Calculated properties

formula	symmetry	method	remark	result
Ba8Sb2Se5	I4/mmm	HSE06+D3	-	magnetic moment 0.00 μB/formula unit
cubic perovskite Cl3MnTl	-	optB88-vdW	in its own antiferromagnetic order	magnetic moment 0.00 μB per formula unit
Ba3FeNbO9Ta	P3m1	DFT-HSE06	another spin order may be lower	magnetic moment per formula unit 4.00 μB
Mo3Ni2O8	P6_3mc	r²SCAN+U	the magnetic order is undecided	magnetic moment per formula unit 4.00 μB
Cu3O2Rb	P-3m1	DFT-r2SCAN	-	net moment per formula unit 0.00 μB
Cu2GdZn3	P6/mmm	DFT-r2SCAN	-	total spin moment 0.00 μB per formula unit
Fe3GaPb2	P6/mmm	LAK	-	magnetic moment 0.00 μB/formula unit
BPd6	C2/c	DFT-r2SCAN	-	magnetic moment 0.00 μB per formula unit
ClCsO3	P2_13	DFT-PBE	-	net moment per formula unit 0.00 μB
wurtzite-kesterite Cu2S4SiZn	-	DFT-HSE06	-	magnetic moment 0.00 μB/formula unit
Cu2FeNi	I-4m2	LAK	another spin order may be lower	total magnetic moment 3.97 μB per formula unit
Y2CH2	P-3m1	optB86b-vdW	-	net magnetic moment 0.00 μB per formula unit
MoSeTe	P6_3mc	r²SCAN+rVV10	-	total spin moment per formula unit 0.00 μB
BeP2RuTi2	P-4m2	r²SCAN+rVV10	-	net magnetic moment 0.00 μB per formula unit
HfCrAs2	P-3m1	DFT-r2SCAN	-	magnetic moment per formula unit 0.00 μB
BiTaO4	P21/c	DFT-r2SCAN	-	net moment 0.00 μB/formula unit
BeCPaSb	P4/nmm	DFT-r2SCAN	-	net moment 0.00 μB per formula unit
Cr2PPtW	P4/mmm	TM	-	total magnetic moment per formula unit 0.00 μB
BaBi2Pd4	I4/mcm	DFT-r2SCAN	-	total magnetic moment 0.00 μB/formula unit
AlInS2	C2/c	r²SCAN+rVV10	-	magnetic moment 0.00 μB/formula unit
F8MnSb	C2	r²SCAN+U+rVV10	-	net magnetic moment per formula unit 0.00 μB
CuNaO2	C2/m	r²SCAN+rVV10	-	magnetic moment 0.00 μB per formula unit
MgIrPt6	Fm-3m	DFT-r2SCAN	-	total spin moment 0.00 μB/formula unit
Li2O3Ti	Immm	DFT-HSE06	-	magnetic moment per formula unit 0.00 μB
Cl4CsGa	I4_1/a	r²SCAN+rVV10	-	total spin moment 0.00 μB per formula unit
V6FeCo	P4/mmm	DFT-r2SCAN	-	magnetic moment per formula unit 0.77 μB
AtCu	F-43m	DFT-r2SCAN	-	magnetic moment 0.00 μB/formula unit
ZnInTe	Pm	r²SCAN+rVV10	-	magnetic moment per formula unit 0.00 μB
Al4CoRa	Pmma	DFT-r2SCAN	-	total spin moment per formula unit 0.00 μB
O5VW	Pmm2	DFT-r2SCAN	another spin order may be lower	magnetic moment 0.72 μB/formula unit
Se3TeV2	P-6m2	rVV10	other calculations of this phase find no net moment	magnetic moment per formula unit 1.90 μB
Ra4BaS5	P63/mmc	r²SCAN+rVV10	-	total spin moment per formula unit 0.00 μB